First-principles data

Within r2SCAN meta-GGA, Au6MgCa2 in P-3m1 is found to have a Fermi-level density of states g(EF) in the presence of SOC of 0.28 per eV per atom.
Within r2SCAN meta-GGA, Pt4Mg7La3 in C2/m is found to have a Fermi-level density of states g(EF) in the presence of SOC of 0.62 per eV per atom and an E_coh with spin-orbit coupling of 3.90 eV/atom.
Sn2IrSr in P21/m was studied in r2SCAN meta-GGA, where its Fermi-level density of states g(EF) in the presence of SOC equals 0.50 per eV per atom.
Au2LaCa in Amm2 was studied in r2SCAN meta-GGA, where its Fermi-level density of states g(EF) in the presence of SOC equals 0.67 per eV per atom.
Sc3Cu4Sn2Si2 in Immm was studied in r2SCAN meta-GGA, where its Fermi-level density of states g(EF) in the presence of SOC equals 0.19 per eV per atom.
Within r2SCAN meta-GGA, Au2PtPdBa6 in R3 is found to have a Fermi-level density of states g(EF) in the presence of SOC of 0.46 per eV per atom.
Within r2SCAN meta-GGA, GaHf4P in P4/mcc is found to have a Fermi-level density of states g(EF) in the presence of SOC of 0.36 per eV per atom.
Within r2SCAN meta-GGA, TaCr3Na3Se8 in R-3m is found to have a Fermi-level density of states g(EF) in the presence of SOC of 0.17 per eV per atom.
Pa5CN4 in Immm was studied in r2SCAN meta-GGA, where its Fermi-level density of states g(EF) in the presence of SOC equals 0.57 per eV per atom.
Within r2SCAN meta-GGA, Pt2SrGe in Pnma is found to have a Fermi-level density of states g(EF) in the presence of SOC of 0.37 per eV per atom.
Within r2SCAN meta-GGA, InTh in Pbcm is found to have a Fermi-level density of states g(EF) in the presence of SOC of 0.81 per eV per atom.
Within r2SCAN meta-GGA, LaMg2SnSi in I4mm is found to have a Fermi-level density of states g(EF) in the presence of SOC of 0.49 per eV per atom.
Within r2SCAN+rVV10, UCdRb2Te4 in P2/m is found to have a Fermi-level density of states g(EF) in the presence of SOC of 0.31 per eV per atom.
Sn3Au4La2Ge in P-4m2 was studied in r2SCAN meta-GGA, where its Fermi-level density of states g(EF) in the presence of SOC equals 0.37 per eV per atom.
Within r2SCAN meta-GGA, SnAl4Zn3Sr2 in P-4m2 is found to have a Fermi-level density of states g(EF) in the presence of SOC of 0.26 per eV per atom.
Within r2SCAN meta-GGA, Au6PtPd5 in Immm is found to have a Fermi-level density of states g(EF) in the presence of SOC of 0.52 per eV per atom.
Within r2SCAN meta-GGA, Ir4La5Ca in C2/m is found to have a Fermi-level density of states g(EF) in the presence of SOC of 0.46 per eV per atom and an E_coh with spin-orbit coupling of 5.32 eV/atom.
Within r2SCAN meta-GGA, AlAuSc in Pnma is found to have a Fermi-level density of states g(EF) in the presence of SOC of 0.53 per eV per atom.
Al2Ir2Y in I4/mmm was studied in r2SCAN meta-GGA, where its Fermi-level density of states g(EF) in the presence of SOC equals 0.48 per eV per atom and its E_coh with spin-orbit coupling equals 5.75 eV/atom.
Within r2SCAN meta-GGA, ordered W0.5Mo0.5Pt in Pmm2 is found to have a Fermi-level density of states g(EF) in the presence of SOC of 0.66 per eV per atom.
La2Te in I4/mmm was studied in r2SCAN+rVV10, where its Fermi-level density of states g(EF) in the presence of SOC equals 0.88 per eV per atom.
Au4Pd7Mg in P-1 was studied in r2SCAN meta-GGA, where its Fermi-level density of states g(EF) in the presence of SOC equals 0.49 per eV per atom.
Within r2SCAN meta-GGA, AuNi4Tm in F-43m (remark: 4f levels left out) is found to have a Fermi-level density of states g(EF) in the presence of SOC of 0.86 per eV per atom.
Within r2SCAN meta-GGA, Sc6SbSe3 in P21/m is found to have a Fermi-level density of states g(EF) in the presence of SOC of 0.61 per eV per atom.